Computed values

Crystal	Symmetry	Method	Remark	Result
PtCoGe	P3m1	SevenNet-l3i5 (machine-learned potential)	-	cell volume 83.57 Å³; number of formula units Z 2
Cs2InBiBrCl5	I4mm	DFT (PBE)	-	unit-cell volume 781.9 Å³; number of atoms in the cell 20
FrPtH2	Cmcm	r2SCAN meta-GGA	-	volume of the unit cell (Z = 4) 372.3 Å³; volume per atom 23.27 Å³
BiCmTe3	R3m	r2SCAN+rVV10	-	cell volume (hexagonal axes, 15 atoms) 530.2 Å³; volume per atom 35.35 Å³
TiWN2	P-6m2	DFT-LDA	-	conventional cell volume 38.33 Å³; number of formula units Z 1
Ga3AsSb2	P3m1	DFT (PBE)	-	cell volume (Z = 1) 167.6 Å³; volume per atom 27.93 Å³
Ni2SeS	P-6m2	r2SCAN meta-GGA	-	volume of the unit cell 181.3 Å³; number of formula units Z 3
cesium magnesium trichloride	R-3m	r2SCAN+rVV10	-	conventional cell volume (hexagonal axes, Z = 9) 1206 Å³
CaIr4Sn2Sb9As	P1	r2SCAN+rVV10	-	volume of the unit cell (17 atoms) 398.3 Å³
titanium triselenide	P21/m	r2SCAN+D3(BJ)	-	unit-cell volume 172.4 Å³; number of atoms in the cell 8
Mo4Rh3Pt	Cmm2	DFT (PBEsol)	-	volume of the conventional unit cell (Z = 2) 230.3 Å³
RaGa2Br6	R3	r2SCAN+D3(BJ)+SOC	-	unit cell volume (hexagonal axes, Z = 3) 996.9 Å³; volume per atom 36.92 Å³
LaAgAu2	I4/mmm	vdW-DF-C09	-	unit cell volume (8 atoms) 168.8 Å³
LiYCu2P2	P-3m1	r2SCAN meta-GGA	-	volume of the conventional unit cell 89.82 Å³; number of atoms in the cell 6; volume per atom 14.97 Å³
Al5B2N7	R3m	DFT (PBEsol)	-	conventional cell volume (hexagonal axes, Z = 3) 386.5 Å³
rutile stannic oxide	-	DFT-LDA	-	volume of the conventional unit cell 70.33 Å³; number of atoms in the cell 6
La2Zr2O7	Fd-3m	HSEsol	-	volume of the unit cell 1227 Å³; number of formula units Z 8; volume per atom 13.94 Å³
tin monophosphide	P-3m1	BEEF-vdW	doubtful: it relaxed to a cell whose proportions differ from the given one's by over 8%	unit cell volume (Z = 2) 110.6 Å³; volume per atom 27.65 Å³
CuAl	P63/mmc	DFT-LDA	-	unit cell volume 51.41 Å³; number of formula units Z 2
Ba2WTiO6	Fm-3m	r2SCAN meta-GGA	-	unit cell volume (Z = 4) 521.1 Å³
ordered In0.1Ga0.5Al0.4P0.6Sb0.4	C2	DFT (PBEsol)	-	unit cell volume 958.2 Å³; number of atoms in the cell 40
Pb3O2(TeO3)	Cmc21	DFT (PBE)	-	unit cell volume 862.2 Å³; number of atoms in the cell 36; volume per atom 23.95 Å³
HfSi	Pm-3m	DFT (PBE)	-	conventional cell volume 35.52 Å³; number of formula units Z 1
cubic perovskite PTO	-	r2SCAN meta-GGA	-	unit-cell volume (Z = 1) 60.62 Å³